Calculated properties

At the r²SCAN level, tetragonal NpGdO4 [P4/mmm] (remark: the magnetic order is undecided) shows a total magnetic moment per formula unit of 9.0 μB.
According to PBE+U, rhombohedral Al2Co3Fe12Gd2 [R-3m] (remark: another spin order may be lower) has a total magnetic moment per formula unit of 15.41 μB.